{"formula": "GaInNSb", "sg": "R3m", "xc": "rev-vdW-DF2", "volume of the conventional unit cell (hexagonal axes, 12 atoms) [Å³]": 242.1}
{"formula": "Ca2Se3", "sg": "P-1", "xc": "rMS-RPBEl", "volume of the conventional unit cell [Å³]": 138.7, "number of atoms in the cell": 5}
{"formula": "Bi₂PbTe₄", "sg": "I4̄m2", "xc": "GGA-PBEsol", "volume of the conventional unit cell (14 atoms) [Å³]": 511.1}
{"formula": "TlOBr", "sg": "Pmmn", "xc": "r2SCAN+rVV10", "volume of the conventional unit cell [Å³]": 137.3, "number of atoms in the cell": 6}
{"formula": "CuRbSe", "sg": "F4̄3m", "xc": "SevenNet-l3i5 (machine-learned potential)", "volume of the conventional unit cell (12 atoms) [Å³]": 346.6}
{"formula": "CdZnTe2", "sg": "P3m1", "xc": "GGA-PBE", "volume of the conventional unit cell [Å³]": 130.1, "number of formula units Z": 1}
{"formula": "AsIrTe", "sg": "Pca2₁", "xc": "r²SCAN", "volume of the conventional unit cell [Å³]": 239.2, "number of atoms in the cell": 12}
{"formula": "Ag₂BeSnTe₄", "sg": "I4̄", "xc": "r²SCAN", "volume of the conventional unit cell (Z = 2) [Å³]": 485.1}
{"formula": "CoNiRu₂", "sg": "P3m1", "xc": "PET-OMat-S (machine-learned potential)", "volume of the conventional unit cell [Å³]": 50.12, "number of atoms in the cell": 4, "volume per atom [Å³]": 12.53}
{"formula": "A15 Cr3Pt", "sg": "Pm-3n", "xc": "GGA-PBEsol", "volume of the conventional unit cell [Å³]": 98.39, "number of formula units Z": 2}
{"formula": "CEr₅Si₃", "sg": "P6₃/mcm", "xc": "r²SCAN", "volume of the conventional unit cell (Z = 2) [Å³]": 381.8}
{"formula": "indium", "sg": "I4/mmm", "xc": "PET-OMat-S (machine-learned potential)", "volume of the conventional unit cell [Å³]": 54.92, "number of atoms in the cell": 2}
{"formula": "AlIn₃O₆", "sg": "Cm", "xc": "SevenNet-0 (machine-learned potential)", "remark": "doubtful: it relaxed to a cell whose proportions differ from the given one's by over 8%", "volume of the conventional unit cell [Å³]": 258.5, "number of formula units Z": 2}
{"formula": "Hf₂NiO₆", "sg": "P1̄", "xc": "r2SCAN+U", "volume of the conventional unit cell (72 atoms) [Å³]": 860.4}
{"formula": "O₅SrTi₂", "sg": "Cmcm", "xc": "HSE", "volume of the conventional unit cell [Å³]": 511.4, "number of atoms in the cell": 32}
{"formula": "Mn₄Pt₃", "sg": "R3", "xc": "r²SCAN", "remark": "not the ground state", "volume of the conventional unit cell (hexagonal axes, 21 atoms) [Å³]": 319.2, "volume per atom [Å³]": 15.20}
{"formula": "FePdScZr", "sg": "I4/mmm", "xc": "HSEsol", "remark": "doubtful", "volume of the conventional unit cell [Å³]": 277.5, "number of formula units Z": 4, "volume per atom [Å³]": 17.34}
{"formula": "hafnium monosulfide", "sg": "P6₃mc", "xc": "MACE-MPA-0 (machine-learned potential)", "volume of the conventional unit cell [Å³]": 83.81, "number of formula units Z": 2}
{"formula": "Pt2AgCu3", "sg": "P4/mmm", "xc": "GGA-PBEsol", "volume of the conventional unit cell [Å³]": 80.89, "number of atoms in the cell": 6, "volume per atom [Å³]": 13.48}
{"formula": "O₆RuSr₂Zr", "sg": "P4/mmm", "xc": "GGA-PBEsol", "volume of the conventional unit cell [Å³]": 129.2, "number of formula units Z": 1, "volume per atom [Å³]": 12.93}
{"formula": "CoW₂", "sg": "Cmmm", "xc": "r²SCAN", "volume of the conventional unit cell (12 atoms) [Å³]": 168.0}
{"formula": "AlBN₂", "sg": "C2", "xc": "PET-OMat-S (machine-learned potential)", "volume of the conventional unit cell (24 atoms) [Å³]": 218.6, "volume per atom [Å³]": 9.109}
{"formula": "NbNi₅", "sg": "C2/m", "xc": "r²SCAN", "volume of the conventional unit cell (12 atoms) [Å³]": 138.3}
{"formula": "CsLiIrCl6", "sg": "P312", "xc": "r²SCAN", "volume of the conventional unit cell (Z = 1) [Å³]": 272.2, "volume per atom [Å³]": 30.24}